Simulation summary

Calculations on Ag2CuVTe4 in P-42m, #111 with r2SCAN+SOC yield a conventional cell volume (8 atoms) of 241.7 Å³.
Calculations on lanthanum monogermanide (LaGe) in Cmcm, #63 with DFT (PBEsol) yield a conventional cell volume (Z = 4) of 207.8 Å³ and a volume per atom of 25.97 Å³.
Calculations on Sn5Si2C in Cmm2, #35 with HSEsol yield a conventional cell volume of 394.1 Å³, a number of formula units Z of 2 and a volume per atom of 24.63 Å³.
With vdW-DF3-opt1, we obtain for WPtAg in P4/nmm, #129 a conventional cell volume of 95.16 Å³ and a number of formula units Z of 2.
With r2SCAN+SOC, we obtain for MoRuCu in I4mm a conventional cell volume of 81.93 Å³, a number of atoms in the cell of 6 and a volume per atom of 13.66 Å³.
Calculations on double perovskite strontium yttrium niobate with r2SCAN meta-GGA yield a conventional cell volume (Z = 2) of 281.8 Å³.
With RPBE, we obtain for Zn2MoO4(SeO3) in P21, #4 (remark: it relaxed far from the starting structure) a conventional cell volume of 416.0 Å³, a number of atoms in the cell of 22 and a volume per atom of 18.91 Å³.
With WC, we obtain for AgSiF6 in P-1, #2 a conventional cell volume of 93.68 Å³ and a number of atoms in the cell of 8.
Calculations on In6P3As2Sb in P1, #1 with DFT (PBEsol) (remark: doubtful: it relaxed to a cell whose proportions differ from the given one's by over 8%) yield a conventional cell volume of 332.9 Å³ and a number of atoms in the cell of 12.
With PET-OMat-S+D3(BJ) (machine-learned potential), we obtain for YScN2 in Pmmn, #59 a conventional cell volume (Z = 2) of 102.6 Å³.
With r2SCAN0, we obtain for akimotoite (MgSiO3) in R-3 a conventional cell volume (hexagonal axes) of 257.4 Å³ and a number of formula units Z of 6.
Calculations on BaMgCu2P2 in P-3m1, #164 with HSE12s yield a conventional cell volume (6 atoms) of 113.5 Å³.
Calculations on InGa2B2P5 in I-4m2, #119 with PET-OMAD-S (machine-learned potential) yield a conventional cell volume of 343.0 Å³ and a number of formula units Z of 2.
Calculations on TaTi2CN2 in P3m1, #156 with MACE-MPA-0 (machine-learned potential) yield a conventional cell volume of 63.19 Å³ and a number of formula units Z of 1.
Calculations on Al2Co in P4/mmm with EAM (force field) yield a conventional cell volume of 50.71 Å³ and a number of atoms in the cell of 3.
With PET-OMat-S (machine-learned potential), we obtain for Li2ZrCoCu2Al3 in Amm2 a conventional cell volume (Z = 2) of 266.4 Å³.
Calculations on Zr2WSe7 in P1 with r2SCAN+rVV10 yield a conventional cell volume (80 atoms) of 1974 Å³.
Calculations on TiTaRuAl5 in P4/mmm, #123 with HSE06 hybrid DFT yield a conventional cell volume (Z = 1) of 122.0 Å³.
Calculations on Cu2Ga2Te3S in C2, #5 with MN15 yield a conventional cell volume (16 atoms) of 399.6 Å³ and a volume per atom of 24.97 Å³.
With optB88-vdW, we obtain for TlMgBiI6 in P312 a conventional cell volume of 376.7 Å³, a number of formula units Z of 1 and a volume per atom of 41.86 Å³.
With r2SCAN meta-GGA, we obtain for AgCd2AlO4 in I-42m, #121 a conventional cell volume (Z = 2) of 229.1 Å³.
Calculations on C2BiSbO6 in R3m, #160 with HSE06+D3 yield a conventional cell volume (hexagonal axes) of 404.1 Å³ and a number of atoms in the cell of 30.
Calculations on MgCd2Br6 in C2/m, #12 with r2SCAN+rVV10 yield a conventional cell volume (Z = 2) of 506.3 Å³.
Calculations on MnCo3 in Pm-3m with r2SCAN meta-GGA (remark: doubtful) yield a conventional cell volume of 47.00 Å³ and a number of formula units Z of 1.